- Sc₅Co₄Ag in P4/mmm: r2SCAN+rVV10 maximum on-site magnetic moment 1.24 Bohr magnetons, μ0M 0.00 T, magnitude of the spin polarization at the Fermi level 0.00 %, magnetic energy difference ΔE = E_other − EFM (lowest-energy other order) -11 meV per magnetic atom
- Au₂CdGeS₃Te in Cm: r2SCAN meta-GGA formation enthalpy -0.25 eV/atom
- Ba₃Ag₂As₄ in C2/m: r2SCAN+rVV10 EFG tensor eigenvalue Vzz for Ag 16.6 ×10²¹ V/m², EFG asymmetry parameter η at the Ag site 0.59
- LaAsS3 in Pna21: r2SCAN with spin–orbit coupling VB spin splitting 0.00 meV, valence-band spin-splitting coefficient α 0.12 eV Å, spin-orbit-induced spin splitting in the conduction band 14 meV
- ScRh contact on Si(100): r2SCAN with HSE06 band edges (remark: this method failed its lab check) electron barrier height 0.27 eV, hole barrier height 0.85 eV
- MoCr3 in Cmcm, start: r²SCAN: G₀W₀@r2SCAN excited-electron lifetime at 2 eV from one-shot GW 6.8 fs, single-shot GW inelastic MFP of excited electrons at 2 eV 1.3 nm, quasihole lifetime at 2 eV from one-shot GW 8.9 fs, hole IMFP at 2 eV (G0W0) 2.5 nm, single-shot GW inelastic MFP of excited electrons at 5 eV 1.2 nm
- orthorhombic MnAl₆: r2SCAN meta-GGA mean atomic volume 15.2 A^3/atom
- MgMn4O8 in R-3m: r2SCAN+U mh* (ab plane) 1.3 m_0
- RhTe in P63/mmc: r2SCAN+rVV10 plasma frequency for light polarized along a 5.20 eV, ωp,b 5.20 eV, Drude plasma frequency for E ∥ c 6.46 eV, largest principal plasma frequency 6.46 eV
- ScZr₂ in Cmcm, (110)-oriented surface, terminated by ScZr over 2 Zr: r2SCAN meta-GGA direction-averaged surface stress (tensile positive) 2.5 N/m
- MgMoNi₆ in P4/mmm: r2SCAN meta-GGA mean Bader basin volume V_Bader of Mg 4.8 Å^3, mean Bader basin volume V_Bader of Mo 12.6 Å^3, mean Bader basin volume V_Bader of Ni 12.6 Å^3
- Sr₂Zn₂Sb₂O in P6₃/mmc: HSE06 with spin–orbit coupling undoped electrical conductivity over relaxation time at 600 K 0.00066 ×10¹⁸ per Ω m s, undoped electrical conductivity over relaxation time at 900 K 0.024 ×10¹⁸ per Ω m s